Formula	Symmetry	Case	Method	Result
InPtMg$_5$	P4/mmm	-	r²SCAN	wavelength of the dip in reflectivity 490 nm; R$_{min}$ at the reflectivity dip 65 %
AlGaCu$_2$Se$_2$S$_2$	C2	missing Cu atom (VCu), crystallographic site 2a located at 0, 0, 0	r²SCAN with HSE06 band edges	acceptor ionization energy (0/1-) 0.10 eV; E$_{CBM}$ - E(0/1-) 2.07 eV
Mo$_4$GaSe$_8$	R3m	-	r²SCAN	elastic stiffness C11 155 GPa; elastic stiffness C12 53.5 GPa; elastic stiffness C13 43.0 GPa; elastic stiffness C33 162 GPa; elastic stiffness C44 43.7 GPa; elastic stiffness C14 4.8 GPa
LaSiBO$_5$ stillwellite	P3$_1$	missing Si atom (VSi)	r²SCAN with HSE06 band edges	E(2+/0) - E$_{VBM}$ 1.24 eV; E$_{CBM}$ - E(2+/0) 5.94 eV; acceptor ionization energy (0/1-) 2.28 eV; E$_{CBM}$ - E(0/1-) 4.89 eV